Computed values

Q: What does DFT-r2SCAN give for Ca2AgZn3Al4 (P-4m2)?
A: The unscreened Drude plasma frequency ħω_p is 5.98 eV, the minimum Drude plasma frequency over polarization directions is 5.62 eV, the lowest plasmon frequency is 12.41 eV, the Q_LSP (−ε′/ε″) at 633 nm is 0.14, the solar absorptance αs (opaque) is 34 % and the T_vis of a 10 nm film is 26 %.

Task: estimate the HISS result for ruthenium metal (R-3m).
Answer: calculated energy band gap 0.0 eV
Experimentally, Ru (phase not stated) has a band gap of 0 eV (a metal, no gap).

Task: estimate the DFT-r2SCAN result for cesium gadolinium sulfate (P-3).
Answer: elastic stiffness C11 31.1 GPa, elastic stiffness C12 -2.4 GPa, elastic stiffness C13 9.9 GPa, elastic stiffness C33 26.2 GPa, elastic stiffness C44 14.2 GPa and elastic stiffness C14 0.8 GPa

Q: What does r2SCAN+rVV10 give for Pd3PtIn2Te6 (P-3m1)?
A: The N(EF) with SOC is 0.33 per eV per atom.

Task: estimate the DD-RSH-CAM with spin-orbit coupling result for Al2 As1 Sb1 (P-4m2).
Answer: calculated energy band gap 1.2 eV

Q: What does r2SCAN+rVV10 give for I1 N3 Rb2 (P4/mbm)?
A: The bulk modulus B is 20 GPa.

Task: estimate the r2SCAN+rVV10 result for TlZnPuTe3 (thallium zinc plutonium telluride) (Cmcm).
Answer: NN Zn–Te separation 2.64 Å, NN Pu–Te separation 3.13 Å and NN Tl–Te separation 3.47 Å

Q: What does r2SCAN+D3(BJ) give for a sheet of Hf2TaSSe5 (Cm) (2 layers)?
A: The cleavage energy is 0.4 J m-2.

Task: estimate the r2SCAN + spin-orbit coupling result for hole carriers in F10 Sr1 Te2 (C2/c).
Answer: Seebeck coefficient at room temperature and a carrier concentration of 1e+18 cm⁻³ 716 uV/K, Seebeck coefficient at room temperature and a carrier concentration of 1e+19 cm⁻³ 518 uV/K, Seebeck coefficient at room temperature and a carrier concentration of 1e+20 cm⁻³ 323 uV/K and Seebeck coefficient at room temperature and a carrier concentration of 1e+21 cm⁻³ 150 uV/K

Q: What does DFT-r2SCAN give for Ca12Au6Al (Im-3)?
A: The reflectance at 450 nm is 49 %, the reflectance at 550 nm is 61 %, the reflectance at 633 nm is 60 % and the reflectance at 650 nm is 61 %.

Q: What does r2SCAN+rVV10 give for Rb3SmTb2Te6 (C2/m) (remark: 4f levels left out)?
A: The calculated direct gap Eg^dir is 2.14 eV, the calculated SOC-corrected band gap is 1.25 eV and the calculated direct band gap with SOC is 2.02 eV.

Q: What does DFT-r2SCAN give for the Ce-Pd-Cd compound CePd6Cd (P4/mmm)?
A: The DOS at EF is 0.24 per eV per atom.

Q: What does r2SCAN+rVV10 give for Cu1 Sb1 Se3 Sr1 (P2_1/m)?
A: The unsigned quadrupole coupling constant (QCC) of Cu is 10.3 MHz, the highest pure quadrupole resonance frequency of copper is 5.18 MHz, the EFG Vzz (Sb) is -5.55 ×10²¹ V/m², the electric field gradient asymmetry η at the antimony nucleus is 0.22, the unsigned quadrupole coupling constant (QCC) of Sb is 72.9 MHz and the highest pure quadrupole resonance frequency of antimony is 21.7 MHz.

Q: What does HSE06 with spin-orbit coupling give for α-gold monoselenide (C2/m)?
A: The signed inversion gap at the HSE06 level (positive if normal, negative if inverted) is 0.66 eV, the energy gap Eg from HSE06 with spin-orbit interaction is 0.00 eV and the topologically nontrivial band gap calculated with HSE06 is 0.00 eV.

Task: estimate the DFT-r2SCAN result for NaZn2GaCl6 (sodium zinc gallium chloride) (C2/c).
Answer: band gap Eg neglecting spin-orbit coupling (r2SCAN) 3.69 eV

Q: What does DFT-r2SCAN give for a random solid solution of CaAl1.5Lu0.5O4 (Pnma)?
A: The mixing enthalpy is 60.3 meV per atom, the regular-solution coefficient of the mixing energy is 1.125 eV per shared site, the ρ is 5.33 g/cc and the relative excess volume V^E/V_Vegard is 0.7 %.

Q: What does DFT-r2SCAN give for Ge2 Pb3 Se2 Te3 (R3m)?
A: The formation energy is -0.4 eV/atom.

Q: What does DFT-r2SCAN give for ZrTi5C3 (zirconium titanium carbide) (C2/m)?
A: The Bader volume averaged over Zr sites is 15.8 Å3, the Bader volume averaged over Ti sites is 12.4 Å3 and the Bader volume averaged over C sites is 15.6 Å3.

Q: What does DFT-r2SCAN give for YMgPd4Zn2 (R-3m)?
A: The plasma energy ħω_p is 5.81 eV, the vF,rms is 6.95 ×10⁵ m/s, the ρ0 × λ is 10.7 ×10⁻¹⁶ Ω m², the min. plasma freq. is 4.44 eV, the largest intraband plasma frequency is 6.39 eV and the ρ0λ along the best axis is 9.05 ×10⁻¹⁶ Ω m².

Task: estimate the r2SCAN with HSE06 band edges result for Mn_Zn in barium zincate (P3_121) (Δμ at the growth limit of lowest defect ΔHf).
Answer: formation energy in the +3 charge state with the Fermi level at the valence band maximum -4.17 eV, formation energy in the +2 charge state with the Fermi level at the valence band maximum -3.22 eV and formation energy in the +1 charge state with the Fermi level at the valence band maximum -1.88 eV

Q: What does DFT-r2SCAN give for Au4AlSn5 (C2/m)?
A: The electron occupation of the 5d subshell per gold atom is 9.6, the band center ε_5d − EF of occupied Au states is -5.30 eV, the electron occupation of the 3p subshell per aluminum atom is 2.2, the band center ε_3p − EF of occupied Al states is -4.77 eV, the electron occupation of the 5s subshell per tin atom is 1.7 and the band center ε_5s − EF of occupied Sn states is -6.87 eV.

Task: estimate the DFT-r2SCAN result for ZrMnSi2 (zirconium manganese silicide) (Immm).
Answer: mean net atomic charge of Zr from Bader analysis 1.47 e, mean net atomic charge of Mn from Bader analysis 0.06 e and mean net atomic charge of Si from Bader analysis -0.76 e

Q: What does PBEsol+DMFT at 600 K with a fixed double counting give for Nb4Fe4Si7 (niobium iron silicide) (I4/mmm)?
A: The magnetic-ion character at the poorer band edge in DMFT, set to 0 if gapless or if a wide band determines the gap is 0.00 %.

Q: What does WC give for L10 TiIr (-1.6% [001] uniaxial strain) (remark: doubtful)?
A: The strain energy is 3.235 meV per atom.